* Ti2Pd2Sn (R-3m), (0001) surface, 14.2 Å film: PBEsol+DMFT Sommerfeld coefficient 15.775 mJ/(mol K²)
* triclinic Ta11NiSi4 (P-1, triclinic): a learned potential, harmonic, at constant volume, without any electrons' part, on a structure that the potential relaxed and DFT didn't harmonic heat capacity at 298 K by a learned potential 363 J/(mol K)
* orthorhombic Ga3PSe3 (Pmn21, orthorhombic): r2SCAN 50 K vibrational entropy 30.1 J/(mol K), 100 K vibrational entropy 83.3 J/(mol K), 200 K vibrational entropy 171.5 J/(mol K), 298 K vibrational entropy 233.1 J/(mol K), 600 K vibrational entropy 350.0 J/(mol K), 1000 K vibrational entropy 437.5 J/(mol K)
* rhombohedral La3FeBi (R3m, rhombohedral): PBEsol+DMFT Sommerfeld coefficient 11.050 mJ/(mol K²)
* tetragonal Ga2GeS (I-42d, tetragonal): r2SCAN, quasi-harmonic to first order, at constant pressure, with the electrons' part, if any Cp(300 K) from r2SCAN 92.8 J/(mol K)
* hexagonal Zr3NbC2N2 (11-20) surface (P-6m2, hexagonal), 4.8 Å film: PBEsol+DMFT Sommerfeld coefficient 11.600 mJ/(mol K²)
* monoclinic Cu2CdGeTe2Se2 (C2, monoclinic): r2SCAN+rVV10 50 K vibrational entropy 54.4 J/(mol K), 100 K vibrational entropy 132.8 J/(mol K), 200 K vibrational entropy 248.0 J/(mol K), 298 K vibrational entropy 323.2 J/(mol K), 600 K vibrational entropy 459.2 J/(mol K), 1000 K vibrational entropy 560.8 J/(mol K)
* monoclinic Sr6As2PS (P21/c, monoclinic): r2SCAN+rVV10 E above hull 97 meV/atom, E_coh 3.86 eV per atom, electronic density of states at the Fermi level N(EF) 0.22 per eV per atom, band-structure Sommerfeld coefficient γ_band 5.2 mJ/(mol K²), calculated density 3.75 g cm⁻³
* alpha-dinickel orthosilicate (Ni2SiO4): r2SCAN+U 50 K vibrational entropy 3.5 J/(mol K), 100 K vibrational entropy 19.6 J/(mol K), 200 K vibrational entropy 65.8 J/(mol K), 298 K vibrational entropy 108.5 J/(mol K), 600 K vibrational entropy 207.2 J/(mol K), 1000 K vibrational entropy 290.5 J/(mol K); vs experiment: standard entropy = 128.1 J/(mol K) (olivine, 298 K)
* hexagonal niobium(II) sulfide (NbS) (P-6m2, hexagonal): r2SCAN, harmonic, at constant volume r2SCAN harmonic phonon heat capacity at 298 K 43.8 J/(mol K)
* cubic Y12Co6Ni (Im-3, cubic): r2SCAN E above hull 94 meV/atom, E_coh 4.36 eV per atom, electronic density of states at the Fermi level N(EF) 0.81 per eV per atom, band-structure Sommerfeld coefficient γ_band 36.1 mJ/(mol K²), calculated density 5.50 g cm⁻³
* MgPd5Zn6 (Immm): r2SCAN E above hull 32 meV/atom, E_coh 3.10 eV per atom, electronic density of states at the Fermi level N(EF) 0.35 per eV per atom, band-structure Sommerfeld coefficient γ_band 10.1 mJ/(mol K²), calculated density 9.16 g cm⁻³
* monoclinic K2IrOs3O12 (C2, monoclinic): r2SCAN E above hull 39 meV/atom, E_coh 4.99 eV per atom, electronic density of states at the Fermi level N(EF) 0.33 per eV per atom, band-structure Sommerfeld coefficient γ_band 13.9 mJ/(mol K²), calculated density 6.68 g cm⁻³, formation energy E_f calculated with spin–orbit coupling (SOC) -1.268 eV per atom
* cubic ScPdNiGa (F-43m, cubic): r2SCAN lowest zone-centre optic mode frequency (negative when imaginary) 106.8 1/cm, average linear thermal expansion coefficient at room temperature 15.26 ppm/K, Grüneisen constant γ at room temperature 2.436, Cp at room temperature 99.60 J/(mol K), entropy at 298.15 K 147.04 J/(mol K)
* rhombohedral SrCr4Se8 (R-3m, rhombohedral): r2SCAN+rVV10 E above hull 42 meV/atom, E_coh 3.93 eV per atom, electronic density of states at the Fermi level N(EF) 0.41 per eV per atom, band-structure Sommerfeld coefficient γ_band 12.5 mJ/(mol K²), calculated density 4.79 g cm⁻³
* trigonal KCaUCl6 (P-31c, trigonal): r2SCAN+U heat capacity Cv at 50 K 96.3 J/(mol K), heat capacity Cv at 100 K 161.1 J/(mol K), heat capacity Cv at 200 K 203.4 J/(mol K), heat capacity Cv at 298 K 214.2 J/(mol K), heat capacity Cv at 600 K 222.3 J/(mol K), heat capacity Cv at 1000 K 223.2 J/(mol K)
* monoclinic CoPt3 (C2/m, monoclinic): PBEsol+DMFT Sommerfeld coefficient 69.88 mJ/(mol K²)
* tetragonal Mo5NbRh2 (P-4m2, tetragonal): PBEsol+DMFT Sommerfeld coefficient 26.664 mJ/(mol K²)
* trigonal TaNbSi3C5 (P3m1, trigonal), at 1.5 GPa: PBEsol+DMFT Sommerfeld coefficient 10.41 mJ/(mol K²)
* rhombohedral V3N2 (R-3c, rhombohedral): r2SCAN 50 K vibrational entropy 1.5 J/(mol K), 100 K vibrational entropy 12.5 J/(mol K), 200 K vibrational entropy 46.5 J/(mol K), 298 K vibrational entropy 79.0 J/(mol K), 600 K vibrational entropy 152.5 J/(mol K), 1000 K vibrational entropy 212.5 J/(mol K)
* hexagonal LaRhAs (P-6m2, hexagonal): r2SCAN E above hull 25 meV/atom, E_coh 5.34 eV per atom, electronic density of states at the Fermi level N(EF) 0.76 per eV per atom, band-structure Sommerfeld coefficient γ_band 5.37 mJ/(mol K²), calculated density 7.96 g cm⁻³
* monoclinic La2CoAg (P21/m, monoclinic), +1.5% uniaxial strain along [010]: PBEsol+DMFT Sommerfeld coefficient 7.008 mJ/(mol K²)
* tetragonal CaHfBi (P4/nmm, tetragonal): r2SCAN+rVV10 E above hull 73 meV/atom, E_coh 4.41 eV per atom, electronic density of states at the Fermi level N(EF) 0.29 per eV per atom, band-structure Sommerfeld coefficient γ_band 2.01 mJ/(mol K²), calculated density 8.78 g cm⁻³, formation energy E_f calculated with spin–orbit coupling (SOC) -0.568 eV per atom
* tetragonal CaNiRhGe2 (I-4m2, tetragonal): r2SCAN E above hull 39 meV/atom, E_coh 4.66 eV per atom, electronic density of states at the Fermi level N(EF) 0.55 per eV per atom, band-structure Sommerfeld coefficient γ_band 6.45 mJ/(mol K²), calculated density 6.73 g cm⁻³